{"formula": "YScNi2Al", "sg": "Imm2", "xc": "r²SCAN", "unit-cell volume (10 atoms) [Å³]": 173.7}
{"formula": "TaRuCu2", "sg": "P4/mmm", "xc": "PBE", "volume of the conventional unit cell (Z = 1) [Å³]": 55.87}
{"formula": "PbGe3Si6", "sg": "Imm2", "xc": "PET-OMAD-S (machine-learned potential)", "volume of the conventional unit cell (Z = 2) [Å³]": 448.7, "volume per atom [Å³]": 22.44}
{"formula": "NdTiTe3", "sg": "Pnma", "xc": "HSE06+D3", "cell volume [Å³]": 517.2, "number of atoms in the cell": 20, "volume per atom [Å³]": 25.86}
{"formula": "NaInSe2", "sg": "I-42d", "xc": "r²SCAN", "volume of the conventional unit cell (16 atoms) [Å³]": 485.5}
{"formula": "InGaS2", "sg": "P6_3mc", "xc": "PBE+D3(BJ)", "volume of the unit cell [Å³]": 190.6, "number of formula units Z": 2}
{"formula": "MgCdHg4S6", "sg": "Cm", "xc": "PBEsol", "cell volume V [Å³]": 596.7, "number of atoms in the cell": 24, "volume per atom [Å³]": 24.86}
{"formula": "α-LiAlSi2O6", "xc": "BLYP", "cell volume [Å³]": 410.8, "number of formula units Z": 4}
{"formula": "Ba6Y2W3O18", "sg": "R-3m", "xc": "r²SCAN", "volume of the conventional unit cell (hexagonal axes, 87 atoms) [Å³]": 1291}
{"formula": "B3AlN3As", "sg": "Cm", "xc": "PBEsol", "unit cell volume (Z = 2) [Å³]": 139.7}
{"formula": "CdSnS2", "sg": "P-6m2", "xc": "WC", "conventional cell volume (4 atoms) [Å³]": 103.9}
{"formula": "PbHgTe2", "sg": "P3m1", "xc": "r²SCAN", "cell volume V (4 atoms) [Å³]": 164.9, "volume per atom [Å³]": 41.24}
{"formula": "CaAuAs", "sg": "P63/mmc", "xc": "r²SCAN", "volume of the conventional unit cell [Å³]": 135.2, "number of formula units Z": 2}
{"formula": "rock-salt YN", "sg": "Fm-3m", "xc": "r²SCANh", "unit cell volume (8 atoms) [Å³]": 117.0}
{"formula": "TiRhCoNi", "sg": "Pmmm", "xc": "SOGGA11", "unit cell volume (4 atoms) [Å³]": 52.42, "volume per atom [Å³]": 13.11}
{"formula": "YAlCO", "sg": "P63mc", "xc": "PBEsol", "cell volume V (Z = 2) [Å³]": 105.6}